1. NaGeAs (R3m): N12 lowest ω_opt(Γ) (< 0 if imaginary) 102.0 1/cm
2. PdCoGe4 (R-3m), -3% biaxial (0001) strain at constant perpendicular cell length: PET-OMat-S (machine-learned potential) (remark: doubtful: it relaxed to a cell whose proportions differ from the given one's by over 8%) lowest ω_opt(Γ) (< 0 if imaginary) 80.09 1/cm
3. Ni3Mn2Ge (P63/mmc): PET-OMat-S (machine-learned potential) lowest ω_opt(Γ) (< 0 if imaginary) 59.63 1/cm
4. HgCd2S2Te (Imm2), biaxially strained by +3% in the (010) plane: r2SCAN lowest ω_opt(Γ) (< 0 if imaginary) 27.36 1/cm
5. TiAg2BeSe4 (I-4): PET-OMat-S (machine-learned potential) lowest ω_opt(Γ) (< 0 if imaginary) 33.62 1/cm
6. ScSi2TaO8 (I-4): r2SCAN lowest ω_opt(Γ) (< 0 if imaginary) 199.2 1/cm, lattice thermal conductivity (κ_xx + κ_yy + κ_zz)/3 at room temperature 12.54 W/(m·K), κ_L perpendicular to c at room temperature 14.71 W/(m·K), κ_L along the c axis at room temperature 8.212 W/(m·K), isotopically pure lattice thermal conductivity κ_pure at room temperature, averaged over x, y and z 12.56 W/(m·K)
7. HfAg3NaS4 (P-43m), +1.12% shear, axes [001] and [110]: PBEsol lowest ω_opt(Γ) (< 0 if imaginary) 42.29 1/cm, average high-frequency dielectric constant 5.264, static refractive index n(0) averaged over directions 2.294
8. CdBaO2 (R-3m): LDA lowest ω_opt(Γ) (< 0 if imaginary) 77.17 1/cm
9. CaCsP (P4/nmm), biaxially strained by +0.5% in the (001) plane: PBEsol lowest ω_opt(Γ) (< 0 if imaginary) 48.46 1/cm, average high-frequency dielectric constant 6.042, static refractive index n(0) averaged over directions 2.458, birefringence (n_e − n_o) -0.019
10. W2SeS2Te (Cm), uniaxial strain ε = +0.5% along [001]: rVV10 lowest ω_opt(Γ) (< 0 if imaginary) 19.84 1/cm
11. Au2AgGa (I4/mmm): PET-OMat-S (machine-learned potential) (remark: doubtful: it relaxed to a cell whose proportions differ from the given one's by over 8%) lowest ω_opt(Γ) (< 0 if imaginary) 34.06 1/cm
12. CuAgSrGe2 (I-4m2): HSE06 lowest ω_opt(Γ) (< 0 if imaginary) 61.52 1/cm
13. ZnCd3S2Te2 (P3m1), P = 1.5 GPa: PET-MAD-S 1.6 (machine-learned potential) lowest ω_opt(Γ) (< 0 if imaginary) 27.31 1/cm
14. Ge2STe (R3m), P = 2 GPa: r2SCAN+rVV10 lowest ω_opt(Γ) (< 0 if imaginary) 69.82 1/cm
15. GaMnSi (I4/mmm), biaxially strained by +1% in the (001) plane: SevenNet-0 (machine-learned potential) lowest ω_opt(Γ) (< 0 if imaginary) 67.00 1/cm
16. IrKCs2H6 (Fm-3m): MACE-MPA-0 (machine-learned potential) lowest ω_opt(Γ) (< 0 if imaginary) 67.28 1/cm
17. TiS (P63/mmc), -2.4% biaxial strain in the (10-10) plane, other dimensions held: r2SCAN lowest ω_opt(Γ) (< 0 if imaginary) 264.4 1/cm
18. BiAgOTe (P4/nmm), +0.75% shear, axes [001] and [110]: r2SCAN lowest ω_opt(Γ) (< 0 if imaginary) 11.88 1/cm
19. Cu2NaAsTe4 (I-42m): PBEsol lowest ω_opt(Γ) (< 0 if imaginary) -26.70 1/cm
20. ZnMg4Se5 (R-3m): MACE-MPA-0 (machine-learned potential) lowest ω_opt(Γ) (< 0 if imaginary) 45.28 1/cm
21. TiCsO6Br (P312), constrained to the CsTiO6I lattice: PBEsol lowest ω_opt(Γ) (< 0 if imaginary) 44.89 1/cm
22. corundum-type dimanganese trioxide: HSE06 (remark: doubtful: the run may have ended in a false, metastable or unconverged electronic or spin state) lowest ω_opt(Γ) (< 0 if imaginary) -2663 1/cm
23. AlKRbF5 (Pmmm): SevenNet-0 (machine-learned potential) lowest ω_opt(Γ) (< 0 if imaginary) 72.72 1/cm
24. magnesium tin nitride (Cm): r2SCAN lowest ω_opt(Γ) (< 0 if imaginary) 106.2 1/cm